At the QSGW with the vertex level, K2AuBi (Cmcm) shows an E_g (QSGW with vertex corrections) of 1.98 eV and a vertex-corrected QSGW direct band gap of 2.08 eV. At the QSGW with the vertex level, SiTeS (P21/c) shows an E_g (QSGW with vertex corrections) of 3.37 eV and a vertex-corrected QSGW direct band gap of 3.47 eV.